1. Yb5Pt3 (P63/mcm): r2SCAN conventional cell volume 377.0 Å³, number of formula units Z 2
2. triclinic MoFeMn₂O₆ (P1): r²SCAN+U conventional cell volume 112.2 Å³, number of atoms in the cell 10
3. NaLiNb2Se6 (R32): PBE conventional cell volume (hexagonal axes) 711.4 Å³, number of formula units Z 3
4. orthorhombic Ga₄NAs₃ (Cmmm): PET-OMAD-S (machine-learned potential) (remark: doubtful: it relaxed to a cell whose proportions differ from the given one's by over 8%) conventional cell volume (Z = 2) 263.0 Å³
5. orthorhombic RhBiO₃ (Cmcm): r2SCAN conventional cell volume 243.6 Å³, number of atoms in the cell 20
6. triclinic CuAgSF₆ (P1): r²SCAN+rVV10 conventional cell volume (Z = 8) 961.2 Å³
7. rhombohedral HfNiF₆ (R3̄): r²SCAN+U conventional cell volume (hexagonal axes) 340.1 Å³, number of atoms in the cell 24
8. rhombohedral In₂Li₃ (R3̄m): PET-OMat-S (machine-learned potential) conventional cell volume (hexagonal axes, 15 atoms) 285.5 Å³, volume per atom 19.03 Å³
9. monoclinic RhSbO₄ (P2₁/c): r2SCAN conventional cell volume (12 atoms) 134.2 Å³
10. cubic GaRhLi₂ (F4̄3m): r2SCAN conventional cell volume 209.8 Å³, number of formula units Z 4
11. hexagonal ZnMg₂BN₃ (P6₃/mmc): LDA conventional cell volume 166.8 Å³, number of formula units Z 2
12. cubic Zn₃V (Pm3̄m): PBEsol conventional cell volume (Z = 1) 53.39 Å³